First-principles data

Calculations on Y2Te4O11 in C2/c, no. 15 (T = 600 K) with r2SCAN yield a cubic forces at classical thermal displacements percent of harmonic of 22, a four phonon percent of heat carrying phonons scattering of 16 and a tunnelling percent of conductivity of 40.

Calculations on SrIrIn in Pnma, no. 62 with r2SCAN yield a states at the Fermi level per eV per atom of its element (Sr 4d) of 0.25, a states at the Fermi level per eV per atom of its element (Ir 5d) of 0.43, a states at the Fermi level per eV per atom of its element (In 5s) of 0.057 and a states at the Fermi level per eV per atom of its element (In 5p) of 0.35.

Calculations on ZnCr2Te4 in Fd-3m, no. 227 (T = 300 K) with r2SCAN+rVV10 yield a frequency below which heat is carried (50%) of 38 cm-1 and a frequency below which heat is carried (90%) of 79 cm-1.

Calculations on PdSnSe3 in C2/m with r2SCAN+rVV10 yield a bulk over shear modulus of 2.17, a longitudinal sound speed of 2.76 km/s, a transverse sound speed of 1.48 km/s, a mean sound speed of 1.65 km/s, a Debye temperature of 165 K and a minimum lattice thermal conductivity of 0.36 W/(m K).

Calculations on the (001) surface of Pt2Ni8Ga in C2/m (10.9 Å film) with PBEsol yield a density of states within about 0.2 eV of the Fermi level of 1.511 states/eV per atom, a spin polarisation near the Fermi level of -56.87 % and a largest spin moment on one atom of 0.600 μB.

With rev-vdW-DF2, we obtain for rock-salt AgCl in Fm-3m a bulk modulus of 50 GPa. As measured, it has a bulk modulus of 44.03 GPa (rock salt, single crystal, 300 K, adiabatic, ultrasonic pulse).

Calculations on Ti3Cu4Si4 in Immm, no. 71 with r2SCAN yield a bulk modulus of 155 GPa.

With vdW-DF-cx, we obtain for EuZn2P2 in P-3m1, no. 164 a longitudinal speed of sound of 4.69 km/s, a transverse speed of sound of 2.69 km/s and a Debye temperature of 330 K.

Calculations on ZrSn4S2Se8 in Cm, no. 8 with r2SCAN-L (remark: doubtful: it includes the strain energy of another functional's geometry) yield an energy of formation of -0.62 eV/atom.

Calculations on LaAuS2 in Pnnm with GW (G0W0@r2SCAN) yield a quasiparticle weight at valence top of 0.76 and a quasiparticle weight at conduction bottom of 0.80.

With r2SCAN+SOC, we obtain for n-type carriers in cubic indium nitride (remark: The undoped crystal's own electrons and holes change the coefficient by 10 μV/K or more up to 10¹⁸ per cm³ at 300 K, up to 10¹⁹ at 600 K and up to 10¹⁹ at 900 K, and the second set's often at heavier doping and lower temperature too. Those values hang on the gap, and on giving electrons and holes the same relaxation time. r2SCAN can close a real gap. HSE06 gives these bands a gap of 0.48 eV) a Seebeck coefficient at 300 K (doping 1e+18 per cm³) of -64 μV/K and a Seebeck coefficient at 300 K (doping 1e+19 per cm³) of -42 μV/K.

With r2SCAN, we obtain for AgCu2SbSe4 in I-4, no. 82 a volume of 24.2 Å³/atom.

With r2SCAN shifted to the HSE06 gap, we obtain for Eu2Si2O7 (europium disilicate) in P2_1/c, no. 14 an onset of direct absorption at 1 per μm of 2.77 eV, a calculated onset above band gap of 0.00 eV, an onset of direct absorption at 10 per μm of 2.91 eV, a direct absorption at 589 nm of 0.00 per μm and an efficiency of an ideal solar cell 0.5 μm thick by direct absorption of 7.5 %.

With HSE06, we obtain for the (310) surface of Sr2LaCu2GaO7 in Ima2 (ending in Ga over O, from the bulk band edges) a surface electron affinity of 2.42 eV.

With r2SCAN+U, we obtain for β-Mn2V2O7 in C2/m a hole mass (at 9° from c) of 1.3 m_e, a hole mass (along b) of 1.7 m_e and a hole mass (at 9° from the normal to the bc plane) of 2.8 m_e.

Calculations on Ca2FeSbO6 in P2_1/c, no. 14 with r2SCAN+U yield an elastic constant (C44) of 108 GPa, an elastic constant (C55) of 90.7 GPa, an elastic constant (C66) of 83.9 GPa, an elastic constant (C15) of 3.5 GPa, an elastic constant (C25) of 1.9 GPa and an elastic constant (C35) of -1.7 GPa.